rocksalt calcium oxide, +1.2% equibiaxial strain in (001) / r²SCAN / harmonic mean of the directional hole effective masses 0.888 m_0 / strain-induced change in total energy 2.773 meV atom⁻¹ / direction-averaged in-plane stress σ_ip (positive for tension) 2.926 GPa